HSE06 hybrid DFT run on β-Ga2O3 (C2/m), C on O's site next to Si on Ga's site finished: association energy (positive means attraction) for Fermi energy at the conduction band edge = 0.90 eV, association energy (positive means attraction) for neutral pair from neutral constituents = 1.02 eV